rhombohedral KCd4AsP2 (R-3m) / r²SCAN+rVV10 / E_form: -0.3 eV atom⁻¹
orthorhombic Al4S4TeSe (Imm2) / MACE-MPA-0+D3(BJ) (machine-learned potential) / E_form: -1.0 eV atom⁻¹
hexagonal Sc3RuAl3Si2 (P-62m) / r²SCAN / E_form: -0.8 eV atom⁻¹
monoclinic KLa2NbO6 (P21/c) / HSE06 / E_form: -3.1 eV atom⁻¹
cubic CoPt3 (Pm-3m) / r²SCANh / E_form: -0.2 eV atom⁻¹
Ta3Te (Pm-3n) / PET-MAD-S 1.6 (machine-learned potential) / E_form: 0.0 eV atom⁻¹
rhombohedral SrPt3 (R-3m) / r²SCAN / E_form: -0.8 eV atom⁻¹
orthorhombic Ti3CoIr2GaAl2 (Amm2) / r²SCAN / E_form: -0.8 eV atom⁻¹
monoclinic In3AlN3As (Cm) / HSE06 (remark: doubtful) / E_form: -0.2 eV atom⁻¹
tetragonal La2Cu3AgGa4 (P-4m2) / r²SCAN / E_form: -0.5 eV atom⁻¹
HfMn4Ge6 (Fmm2) / r²SCAN / E_form: 0.0 eV atom⁻¹
orthorhombic CsRbMg4Hg4As6 (Fmmm) / SG4 / E_form: -0.3 eV atom⁻¹
orthorhombic Ta2FeCoNi4 (Cmmm) / HSE06 (remark: doubtful: the cell isn't fully relaxed) / E_form: -0.2 eV atom⁻¹
BeAl2Si34C36 (Cm) / r²SCAN / E_form: -0.3 eV atom⁻¹
triclinic Co2Fe3P6TeO24 (P1) / r²SCAN+U / E_form: -2.1 eV atom⁻¹
C14H11Cl3N4O2 (P-1) / r²SCAN+rVV10 / E_form: -0.2 eV atom⁻¹